Simulation summary

| compound | space group | theory | energy of formation [eV/atom] |
|---|---|---|---|
| rhombohedral LiHgSeH | R-3m | PET-OMat-S (machine-learned potential) | -0.29 |
| HfTi2Ni3PdAs4 | Pm | DFT (r2SCAN) | -0.76 |